{"formula": "CSn7", "sg": "P-43m", "xc": "GFN1-xTB (tight binding)", "unit-cell volume [Å³]": 224.5, "number of atoms in the cell": 8, "volume per atom [Å³]": 28.07}
{"formula": "BaSrO4", "sg": "C2/m", "xc": "SevenNet-0 (machine-learned potential)", "unit-cell volume [Å³]": 196.3, "number of formula units Z": 2}
{"formula": "ZrTiAg", "sg": "P4/mmm", "xc": "r²SCAN+SOC", "unit-cell volume [Å³]": 114.9, "number of formula units Z": 2}
{"formula": "CuBe3AlO5", "sg": "R3m", "xc": "DFT (PBEsol)", "unit-cell volume (hexagonal axes, Z = 3) [Å³]": 240.3}
{"formula": "Al2IrO6", "sg": "P-31m", "xc": "r²SCAN+rVV10", "unit-cell volume [Å³]": 96.03, "number of formula units Z": 1}
{"formula": "CsSmCdTe3", "sg": "Cmcm", "xc": "HSE06+D3", "unit-cell volume (Z = 4) [Å³]": 854.4}
{"formula": "SnWS2Se2", "sg": "P3m1", "xc": "rev-vdW-DF2", "unit-cell volume (Z = 1) [Å³]": 131.9}
{"formula": "Ba2YAgO4", "sg": "P4/mmm", "xc": "HSEsol", "unit-cell volume (Z = 1) [Å³]": 156.2}
{"formula": "CsHgSbSe3", "sg": "P21/c", "xc": "r²SCAN+rVV10", "unit-cell volume [Å³]": 783.4, "number of formula units Z": 4}
{"formula": "YNb3C3", "sg": "C2/m", "xc": "r2SCAN meta-GGA", "unit-cell volume (84 atoms) [Å³]": 1176, "volume per atom [Å³]": 14.00}
{"formula": "MoSbO5", "sg": "Pc", "xc": "r²SCAN+rVV10", "unit-cell volume [Å³]": 699.4, "number of formula units Z": 8}
{"formula": "In4AlGaAs4Sb2", "sg": "P1", "xc": "r2SCAN meta-GGA", "unit-cell volume [Å³]": 342.1, "number of atoms in the cell": 12}
{"formula": "SiO2", "sg": "P-3m1", "xc": "optB88-vdW", "unit-cell volume [Å³]": 27.77, "number of formula units Z": 1}
{"formula": "K3I2BrF10", "sg": "Cmmm", "xc": "DFT (PBE)", "unit-cell volume [Å³]": 917.1, "number of atoms in the cell": 32, "volume per atom [Å³]": 28.66}
{"formula": "MgTa2O6", "sg": "P42/mnm", "xc": "PBE+D3", "unit-cell volume [Å³]": 207.2, "number of formula units Z": 2}
{"formula": "VRh3", "sg": "Pm-3m", "xc": "TPSS", "unit-cell volume [Å³]": 53.88, "number of formula units Z": 1}